Simulation summary

| crystal | symmetry | theory | result |
|---|---|---|---|
| Sc₂Sb₃Te₃Br₉ | P31m, #157 | r2SCAN+rVV10 | conventional cell volume 555.2 Å³; number of formula units Z 1 |
| Na₃NbO₄ | P2/c, #13 | HSEsol | conventional cell volume (Z = 2) 189.0 Å³ |